DFT results

In2GaAl2As5 [#160] | PET-OMAD-S (machine-learned potential) | unit cell volume (hexagonal axes): 748.8 Å³ | number of atoms in the cell: 30
Bi3AsO4F4 [P1] | rVV10 | volume of the conventional unit cell (Z = 1): 212.1 Å³
LiAgCdSiSe3Te [#1] | HISS+SOC | cell volume V (Z = 1): 207.9 Å³
LiTl2CrF6 [#225] | PBE+U | volume of the conventional unit cell: 588.0 Å³ | number of formula units Z: 4
SrLaTcH6 [#156] | r2SCAN | unit-cell volume: 103.0 Å³ | number of formula units Z: 1
cubic SrVO3 | r2SCAN | unit cell volume (Z = 1): 56.65 Å³
Ag4Zn [#12] | PBEsol | cell volume: 161.2 Å³ | number of atoms in the cell: 10 | volume per atom: 16.12 Å³
BaSr2As2 [#164] | LDA | unit cell volume (5 atoms): 167.6 Å³
Ir3ZnAl2 [#123] | r2SCAN | unit cell volume: 80.52 Å³ | number of atoms in the cell: 6
CoPdAg2In [#156] | PET-OMat-S (machine-learned potential) | conventional cell volume (Z = 1): 93.21 Å³ | volume per atom: 18.64 Å³
BaSrF4 [#166] | PET-MAD-S 1.6 (machine-learned potential) | unit cell volume (hexagonal axes, 18 atoms): 323.7 Å³
Mg3PH3 [#221] | PET-OMat-S (machine-learned potential) | unit cell volume: 112.2 Å³ | number of formula units Z: 1
Na2ZnBr4 [#65] | PBEsol | unit cell volume: 389.1 Å³ | number of formula units Z: 2
Sr2YCoO5 [#57] | r2SCAN+U | volume of the conventional unit cell: 500.4 Å³ | number of formula units Z: 4
MgTe3 [Cmcm] | HSEsol | unit cell volume: 506.1 Å³ | number of atoms in the cell: 16 | volume per atom: 31.63 Å³
CsRbTe [#216] | OFR2 | unit cell volume (Z = 4): 640.6 Å³